Computed values

Compound  Symmetry  Functional  Unit cell volume [Å³]  Number of atoms in the cell
Al$_{2}$(CN$_{2}$)$_{3}$  C2/m  r²SCAN  232.3  22
LiUFe4Sb4  Cmmm  PBEsol  377.4  20